DFT (r2SCAN) run on orthorhombic Ba1 Sc2 Se3 Te1 [#63] finished: net magnetic moment = 0.00 μB/formula unit
r2SCAN+U run on ErNiO3 perovskite [#14] (remark: 4f moments left out) finished: net magnetic moment = 1.0 μB/formula unit
DFT (r2SCAN) run on orthorhombic Fe2 Pd3 Pt1 [#65] finished: net magnetic moment = 7.91 μB/formula unit
HLE16 run on tetragonal Au1 Br6 Cs2 Mn1 [#139] finished: net magnetic moment = 4.0 μB/formula unit